Calculated properties

r²SCAN run on GaBe2LiS4 in I-42m finished: cell volume V = 268.5 Å³, number of formula units Z = 2, volume per atom = 16.78 Å³
r²SCAN run on AlAu3Ca2 in Cm finished: unit-cell volume (Z = 2) = 262.9 Å³
MACE-MPA-0 (machine-learned potential) run on MoW in Cmme finished: unit-cell volume = 126.9 Å³, number of formula units Z = 4
SevenNet-0 (machine-learned potential) run on Cd2Ge2N3Br3 in R3 finished: volume of the conventional unit cell (hexagonal axes, Z = 3) = 570.0 Å³
PBE+U run on MnMg2Sr2F10 in C2/m finished: unit-cell volume = 799.2 Å³, number of atoms in the cell = 60
PBEsol run on hexagonal lanthanum trichloride in P6_3/m finished: cell volume = 206.0 Å³, number of atoms in the cell = 8
r²SCAN run on Cu3YPb2Sr2O8 in Pmna finished: cell volume = 458.2 Å³, number of atoms in the cell = 32, volume per atom = 14.32 Å³
r²SCAN run on SnTi2N in P6_3/mmc finished: unit-cell volume (Z = 2) = 116.0 Å³
LDA run on In4SbAs3 in Cmmm finished: unit-cell volume = 374.0 Å³, number of formula units Z = 2, volume per atom = 23.38 Å³
r²SCAN+D3(BJ)+SOC run on TaRbSBr4 in C2 finished: volume of the conventional unit cell = 433.3 Å³, number of atoms in the cell = 14, volume per atom = 30.95 Å³
r²SCAN+D3(BJ)-ATM run on Zn3Sn2Te2O3 in P1 finished: unit cell volume = 205.7 Å³, number of atoms in the cell = 10, volume per atom = 20.57 Å³
r²SCAN+rVV10 run on Hf3Zn3N in Fd-3m finished: volume of the conventional unit cell = 1684 Å³, number of atoms in the cell = 112, volume per atom = 15.04 Å³
PBE+D3(BJ) run on ReSnTeO8 in P3m1 finished: conventional cell volume = 190.7 Å³, number of atoms in the cell = 11
MACE-MPA-0 (machine-learned potential) run on Sn2SrAs2 in R-3m finished: conventional cell volume (hexagonal axes) = 426.5 Å³, number of formula units Z = 3, volume per atom = 28.43 Å³
PBEsol run on GaNb2Ta in P4/mmm finished: conventional cell volume (4 atoms) = 67.21 Å³
WC run on Ni3CuO in Pm-3m finished: unit cell volume = 51.48 Å³, number of formula units Z = 1
PET-MAD-S 1.6 (machine-learned potential) run on LuY5N6 in C2/m finished: cell volume V = 348.3 Å³, number of atoms in the cell = 24
r²SCAN run on Ru2Al2Si in P-3m1 finished: unit-cell volume (5 atoms) = 74.20 Å³
r²SCAN+rVV10 run on BeBaSi2Te6 in P1 finished: unit-cell volume (Z = 2) = 629.2 Å³
LDA run on alpha-zirconium finished: cell volume V (2 atoms) = 43.67 Å³, volume per atom = 21.84 Å³
PET-OMAD-S (machine-learned potential) run on MgWSe4 in P2/c finished: cell volume V (Z = 2) = 277.4 Å³
HSEsol run on CuMg16Ge16Sb31 in P2 finished: volume of the conventional unit cell (64 atoms) = 1937 Å³, volume per atom = 30.26 Å³
r²SCAN run on Ta7Mn6 in R-3m finished: cell volume (hexagonal axes) = 599.4 Å³, number of atoms in the cell = 39
r²SCAN run on InNi4 in I4/m finished: conventional cell volume = 122.6 Å³, number of formula units Z = 2
r²SCAN+rVV10 run on BiLiBr4 in C2/m finished: conventional cell volume (12 atoms) = 358.4 Å³
r²SCAN run on Sc4AgNi2Zn in R-3m finished: volume of the conventional unit cell (hexagonal axes) = 417.3 Å³, number of atoms in the cell = 24, volume per atom = 17.39 Å³
PBEsol run on NbFeAs in F-43m finished: volume of the conventional unit cell (Z = 4) = 178.8 Å³
HSEsol run on Mg31GeTe24S8 in Cmm2 finished: volume of the conventional unit cell (Z = 2) = 3857 Å³
r²SCAN+rVV10 run on Li6Nd3C in I4/mmm finished: cell volume (Z = 2) = 479.8 Å³
PBEsol run on RaNa2SiO4 in I-42m finished: unit cell volume = 232.2 Å³, number of formula units Z = 2, volume per atom = 14.51 Å³
PBE run on Nb2O5 in Pmmn finished: cell volume = 201.6 Å³, number of formula units Z = 2
HSE06 run on Sr4CaTe5 in I4/mmm finished: unit-cell volume = 731.1 Å³, number of atoms in the cell = 20, volume per atom = 36.56 Å³